When Ta4GeB2As (space group P-6m2) is calculated with r2SCAN (remark: metallic, and in good metals electrons carry most of the heat), the Pugh ratio (K/G) is 1.91, the P-wave velocity VP is 5.28 km/s, the shear-wave speed cs is 2.93 km/s, the Debye velocity is 3.27 km/s, the Debye temperature is 397 K and the amorphous limit of the lattice thermal conductivity is 1.0 W/(m K).
When MgGa2Te3Se (space group P1) is calculated with r2SCAN+rVV10, the Pugh ratio (K/G) is 1.86, the P-wave velocity VP is 3.42 km/s, the shear-wave speed cs is 1.92 km/s, the Debye velocity is 2.13 km/s, the Debye temperature is 204 K and the amorphous limit of the lattice thermal conductivity is 0.42 W/(m K).
We ran r2SCAN+rVV10 on diindium pentatelluride(I) (space group Cc) and found that its Pugh ratio (K/G) is 1.80, its P-wave velocity VP is 2.37 km/s, its shear-wave speed cs is 1.34 km/s, its Debye velocity is 1.49 km/s, its Debye temperature is 135 K and its amorphous limit of the lattice thermal conductivity is 0.26 W/(m K).
We ran r2SCAN+rVV10 on YScSbTe (space group R3m) (remark: metallic, and in good metals electrons carry most of the heat) and found that its Pugh ratio (K/G) is 1.72, its P-wave velocity VP is 4.52 km/s, its shear-wave speed cs is 2.59 km/s, its Debye velocity is 2.87 km/s, its Debye temperature is 284 K and its amorphous limit of the lattice thermal conductivity is 0.59 W/(m K).
We ran r2SCAN+U on CuMnCrO4 (space group Imma) and found that its Pugh ratio (K/G) is 2.66, its P-wave velocity VP is 7.01 km/s, its shear-wave speed cs is 3.51 km/s, its Debye velocity is 3.94 km/s, its Debye temperature is 539 K and its amorphous limit of the lattice thermal conductivity is 1.6 W/(m K).
When WFe5Al4 (space group P4/mmm) is calculated with r2SCAN (remark: metallic, and in good metals electrons carry most of the heat), the Pugh ratio (K/G) is 1.51, the P-wave velocity VP is 5.91 km/s, the shear-wave speed cs is 3.51 km/s, the Debye velocity is 3.88 km/s, the Debye temperature is 496 K and the amorphous limit of the lattice thermal conductivity is 1.3 W/(m K).
We ran r2SCAN on Ba5HfN4F2 (space group Amm2) and found that its Pugh ratio (K/G) is 2.83, its P-wave velocity VP is 3.81 km/s, its shear-wave speed cs is 1.86 km/s, its Debye velocity is 2.09 km/s, its Debye temperature is 222 K and its amorphous limit of the lattice thermal conductivity is 0.53 W/(m K).
We ran r2SCAN on La2Ni4ZnGe3 (space group P-4m2) (remark: metallic, and in good metals electrons carry most of the heat) and found that its Pugh ratio (K/G) is 3.10, its P-wave velocity VP is 4.66 km/s, its shear-wave speed cs is 2.21 km/s, its Debye velocity is 2.49 km/s, its Debye temperature is 288 K and its amorphous limit of the lattice thermal conductivity is 0.76 W/(m K).
When Ti5Si3B (space group P63/mcm) is calculated with r2SCAN (remark: metallic, and in good metals electrons carry most of the heat), the Pugh ratio (K/G) is 1.32, the P-wave velocity VP is 8.53 km/s, the shear-wave speed cs is 5.24 km/s, the Debye velocity is 5.78 km/s, the Debye temperature is 715 K and the amorphous limit of the lattice thermal conductivity is 1.8 W/(m K).
When Mg3Fe2O5 (space group P-1) is calculated with r2SCAN+U, the Pugh ratio (K/G) is 1.85, the P-wave velocity VP is 8.05 km/s, the shear-wave speed cs is 4.51 km/s, the Debye velocity is 5.02 km/s, the Debye temperature is 702 K and the amorphous limit of the lattice thermal conductivity is 2.1 W/(m K).
When CaRh6Sn6 (space group Immm) is calculated with r2SCAN (remark: metallic, and in good metals electrons carry most of the heat), the Pugh ratio (K/G) is 1.83, the P-wave velocity VP is 5.15 km/s, the shear-wave speed cs is 2.90 km/s, the Debye velocity is 3.22 km/s, the Debye temperature is 364 K and the amorphous limit of the lattice thermal conductivity is 0.87 W/(m K).
We ran r2SCAN+rVV10 on C12H10Cl2Cu2N2 (space group P21/c) and found that its Pugh ratio (K/G) is 3.20, its P-wave velocity VP is 3.49 km/s, its shear-wave speed cs is 1.64 km/s, its Debye velocity is 1.84 km/s, its Debye temperature is 252 K and its amorphous limit of the lattice thermal conductivity is 0.79 W/(m K).
We ran r2SCAN on BaIrAl2 (space group R-3m) (remark: metallic, and in good metals electrons carry most of the heat) and found that its Pugh ratio (K/G) is 2.04, its P-wave velocity VP is 4.21 km/s, its shear-wave speed cs is 2.29 km/s, its Debye velocity is 2.55 km/s, its Debye temperature is 262 K and its amorphous limit of the lattice thermal conductivity is 0.58 W/(m K).
We ran r2SCAN on TaFe4Rh (space group F-43m) (remark: metallic, and in good metals electrons carry most of the heat) and found that its Pugh ratio (K/G) is 2.20, its P-wave velocity VP is 5.34 km/s, its shear-wave speed cs is 2.84 km/s, its Debye velocity is 3.18 km/s, its Debye temperature is 403 K and its amorphous limit of the lattice thermal conductivity is 1.1 W/(m K).
We ran r2SCAN on Sr2Ag2Al3 (space group C2/m) (remark: metallic, and in good metals electrons carry most of the heat) and found that its Pugh ratio (K/G) is 1.80, its P-wave velocity VP is 4.46 km/s, its shear-wave speed cs is 2.52 km/s, its Debye velocity is 2.81 km/s, its Debye temperature is 289 K and its amorphous limit of the lattice thermal conductivity is 0.63 W/(m K).
We ran r2SCAN+rVV10 on Au3InBi2 (space group Cmcm) (remark: metallic, and in good metals electrons carry most of the heat) and found that its Pugh ratio (K/G) is 4.43, its P-wave velocity VP is 2.99 km/s, its shear-wave speed cs is 1.25 km/s, its Debye velocity is 1.41 km/s, its Debye temperature is 145 K and its amorphous limit of the lattice thermal conductivity is 0.37 W/(m K).